Simulation summary

Q: What does HSE give for Ba₂Zn₂PAsO in No. 8?
A: The unit cell volume (Z = 2) is 310.8 Å³.

Q: What does SevenNet-0 (machine-learned potential) give for Fe₆ZnGe in No. 123?
A: The volume of the unit cell is 98.00 Å³ and the number of formula units Z is 1.

Task: estimate the GGA-PBEsol result for CuSb in No. 11.
Answer: volume of the conventional unit cell (4 atoms) 73.00 Å³

Q: What does GGA-PBE give for NpGeO₄ in No. 141?
A: The unit cell volume is 333.1 Å³ and the number of formula units Z is 4.

Q: What does PBE+D3(BJ) give for InAlS₃ in No. 8?
A: The unit cell volume (Z = 2) is 207.0 Å³ and the volume per atom is 20.70 Å³.

Task: estimate the r²SCAN result for B2O3 in Fdd2.
Answer: cell volume V (Z = 8) 429.2 Å³

Task: estimate the r²SCAN result for PdCrO₂ delafossite.
Answer: conventional cell volume (hexagonal axes) 133.9 Å³ and number of formula units Z 3

Task: estimate the revTPSS result for HfTe in No. 109.
Answer: unit cell volume 182.9 Å³ and number of formula units Z 4

Q: What does r²SCAN give for Cs₂TlRhF₆ in No. 225?
A: The unit cell volume (Z = 4) is 786.0 Å³ and the volume per atom is 19.65 Å³.

Q: What does r²SCAN give for Ba2AuSn16 in C2/m?
A: The unit cell volume (Z = 4) is 2790 Å³.

Task: estimate the GGA-PBEsol result for RbKSnCl₆ in No. 82.
Answer: conventional cell volume (Z = 2) 508.6 Å³ and volume per atom 28.25 Å³

Task: estimate the GGA-PBEsol result for NbTa₄Mo₄ in No. 44.
Answer: unit cell volume 296.3 Å³, number of formula units Z 2 and volume per atom 16.46 Å³

Q: What does LDA give for GeSi₇ in No. 25?
A: The volume of the conventional unit cell (8 atoms) is 160.3 Å³.

Task: estimate the GGA-PBEsol result for PbHfO₂S in No. 25.
Answer: cell volume 85.22 Å³ and number of formula units Z 1

Q: What does GGA-PBEsol give for D022 NbAl3 in I4/mmm?
A: The unit cell volume (8 atoms) is 125.2 Å³ and the volume per atom is 15.65 Å³.

Q: What does r2SCAN+U give for MgMoO4 in P21/c?
A: The cell volume (Z = 12) is 1158 Å³.